CdZnSeS (#156), electrons in the conduction band by HSE06 + SOC -> thermopower at 900 K for a doping level of 1e+18 cm⁻³ -400 μV K⁻¹, thermopower at 900 K for a doping level of 1e+19 cm⁻³ -211 μV K⁻¹, thermopower at 900 K for a doping level of 1e+20 cm⁻³ -73 μV K⁻¹
Cu6TaNbS8 (#115), hole carriers by r2SCAN + SOC -> thermopower at 900 K for a doping level of 1e+18 cm⁻³ 750 μV K⁻¹, thermopower at 900 K for a doping level of 1e+19 cm⁻³ 552 μV K⁻¹, thermopower at 900 K for a doping level of 1e+20 cm⁻³ 356 μV K⁻¹, thermopower at 900 K for a doping level of 1e+21 cm⁻³ 169 μV K⁻¹
Cu2CdSiTe2S2 (#42), hole carriers by r2SCAN + SOC (remark: The undoped crystal's own electrons and holes change the coefficient by 10 μV/K or more up to 10¹⁸ per cm³ at 600 K and up to 10¹⁹ at 900 K, and the second set's often at heavier doping and lower temperature too. Those values, of which some even have their sign reversed, hang on the gap, and on giving electrons and holes the same relaxation time. r2SCAN usually makes a gap too narrow. HSE06 gives these bands a gap of 1.14 eV) -> thermopower at 900 K for a doping level of 1e+18 cm⁻³ -77 μV K⁻¹, thermopower at 900 K for a doping level of 1e+19 cm⁻³ 434 μV K⁻¹, thermopower at 900 K for a doping level of 1e+20 cm⁻³ 335 μV K⁻¹, thermopower at 900 K for a doping level of 1e+21 cm⁻³ 150 μV K⁻¹
CuAu-ordered GaAs0.5P0.5 (#115), hole carriers by r2SCAN + SOC -> thermopower at 900 K for a doping level of 1e+18 cm⁻³ 649 μV K⁻¹, thermopower at 900 K for a doping level of 1e+19 cm⁻³ 452 μV K⁻¹, thermopower at 900 K for a doping level of 1e+20 cm⁻³ 263 μV K⁻¹, thermopower at 900 K for a doping level of 1e+21 cm⁻³ 110 μV K⁻¹
C14H6AgN7O3 (#8), hole carriers by r2SCAN + SOC -> thermopower at 900 K for a doping level of 1e+18 cm⁻³ 722 μV K⁻¹, thermopower at 900 K for a doping level of 1e+19 cm⁻³ 527 μV K⁻¹, thermopower at 900 K for a doping level of 1e+20 cm⁻³ 327 μV K⁻¹, thermopower at 900 K for a doping level of 1e+21 cm⁻³ 113 μV K⁻¹
gallium niobate (#12), hole carriers by HSE06 + SOC -> thermopower at 900 K for a doping level of 1e+18 cm⁻³ 844 μV K⁻¹, thermopower at 900 K for a doping level of 1e+19 cm⁻³ 646 μV K⁻¹, thermopower at 900 K for a doping level of 1e+20 cm⁻³ 447 μV K⁻¹, thermopower at 900 K for a doping level of 1e+21 cm⁻³ 250 μV K⁻¹
SrAl2(P2O7)2 (#2), electrons in the conduction band by HSE06 + SOC -> thermopower at 900 K for a doping level of 1e+18 cm⁻³ -578 μV K⁻¹, thermopower at 900 K for a doping level of 1e+19 cm⁻³ -381 μV K⁻¹, thermopower at 900 K for a doping level of 1e+20 cm⁻³ -194 μV K⁻¹, thermopower at 900 K for a doping level of 1e+21 cm⁻³ -58 μV K⁻¹
C2H4AgN5O5 (#9), electrons in the conduction band by r2SCAN + SOC (remark: The electrons are so heavy that they may hop rather than move in bands, which the calculation assumes) -> thermopower at 900 K for a doping level of 1e+18 cm⁻³ -834 μV K⁻¹, thermopower at 900 K for a doping level of 1e+19 cm⁻³ -636 μV K⁻¹, thermopower at 900 K for a doping level of 1e+20 cm⁻³ -437 μV K⁻¹, thermopower at 900 K for a doping level of 1e+21 cm⁻³ -236 μV K⁻¹